Simulation summary

* zinc-blende ZnS, +3% strain applied along the [001] axis: GGA-PBEsol m_h* (harmonic average over directions) 0.360 m_e, ΔE vs. the undeformed cell 3.096 meV atom⁻¹, uniaxial stress (tension positive) 1.858 GPa [measured: unstrained ZnS (zincblende, F-43m): hole mass 0.59 m_e (300 K)]
* B₃P₂As (I4̄m2), +1% strain applied along the [100] axis: r²SCAN m_h* (harmonic average over directions) 0.258 m_e, ΔE vs. the undeformed cell 1.357 meV atom⁻¹, uniaxial stress (tension positive) 3.640 GPa